Computed values

- 4Ha-niobium(IV) selenide, silicon dopant on a selenium site (site 4 of 4), 3.12% Si: HSE06+D3(BJ) (remark: doubtful: the cells may differ in a second way, such as a distortion that only some of them made, so their differences needn't come from the stated change) average DOS within approximately ±0.4 eV of the Fermi level 0.462 states/eV per atom
- Ta₂V₃Sn (#194), neutral tantalum on the tin site, 36-atom cell: DFT-PBEsol average DOS within approximately ±0.4 eV of the Fermi level 0.986 states/eV per atom